{"formula": "CuZnP", "sg": "#160", "xc": "DFT-r2SCAN", "elastic constant (C11) [GPa]": 184, "elastic constant (C12) [GPa]": 82.8, "elastic constant (C13) [GPa]": 47.2, "elastic constant (C33) [GPa]": 119, "elastic constant (C44) [GPa]": 13.3, "elastic constant (C14) [GPa]": -8.5}
{"formula": "In3AsSe2S", "sg": "#31", "xc": "r²SCAN+rVV10 and r²SCAN", "elastic constant (C11) [GPa]": 76.0, "elastic constant (C12) [GPa]": 8.7, "elastic constant (C13) [GPa]": 21.9, "elastic constant (C22) [GPa]": 58.2, "elastic constant (C23) [GPa]": 22.7, "elastic constant (C33) [GPa]": 40.0}
{"formula": "Ba2ZnAs2", "sg": "#36", "xc": "r²SCAN+rVV10", "elastic constant (C11) [GPa]": 91.7, "elastic constant (C12) [GPa]": 25.2, "elastic constant (C13) [GPa]": 20.4, "elastic constant (C22) [GPa]": 47.6, "elastic constant (C23) [GPa]": 28.1, "elastic constant (C33) [GPa]": 46.1}
{"formula": "K3GeSe3", "sg": "C2/m", "xc": "r²SCAN+rVV10", "elastic constant (C44) [GPa]": 16.8, "elastic constant (C55) [GPa]": 16.2, "elastic constant (C66) [GPa]": 7.8, "elastic constant (C15) [GPa]": 5.1, "elastic constant (C25) [GPa]": -0.3, "elastic constant (C35) [GPa]": 4.0}
{"formula": "hollandite KIr4O8", "sg": "C2/m", "xc": "DFT-r2SCAN", "elastic constant (C11) [GPa]": 213, "elastic constant (C12) [GPa]": 105, "elastic constant (C13) [GPa]": 143, "elastic constant (C22) [GPa]": 411, "elastic constant (C23) [GPa]": 113, "elastic constant (C33) [GPa]": 238}
{"formula": "Mg3NiIn3Ge2", "sg": "#189", "xc": "DFT-r2SCAN", "elastic constant (C11) [GPa]": 115, "elastic constant (C12) [GPa]": 55.3, "elastic constant (C13) [GPa]": 41.4, "elastic constant (C33) [GPa]": 103, "elastic constant (C44) [GPa]": 26.9}
{"formula": "beta-HgS", "xc": "r²SCAN+rVV10", "elastic constant (C11) [GPa]": 70.6, "elastic constant (C12) [GPa]": 57.3, "elastic constant (C44) [GPa]": 20.5, "lab value": "C11 = 81.3 GPa (β, 300 K), C12 = 62.2 GPa (β, 300 K), C44 = 26.4 GPa (cubic)"}
{"formula": "ThCr2Si2", "sg": "#139", "xc": "DFT-r2SCAN", "elastic constant (C11) [GPa]": 206, "elastic constant (C12) [GPa]": 73.7, "elastic constant (C13) [GPa]": 71.6, "elastic constant (C33) [GPa]": 200, "elastic constant (C44) [GPa]": 90.1, "elastic constant (C66) [GPa]": 82.7}